First-principles data

crystal & space group & functional & direct absorption onset at α = 1 μm⁻¹ [eV] & calculated E_onset − E_g [eV] & direct absorption onset at α = 10 μm⁻¹ [eV] & α at 589 nm (direct transitions only) [per μm] & maximum theoretical PV efficiency for a 0.5-micrometer-thick absorber (direct absorption only) [%] \\
\hline
CaTe2O5 & Pbcn & r2SCAN shifted to the HSE06 gap & 4.11 & 0.21 & 4.55 & 0.00 & 0.0 \\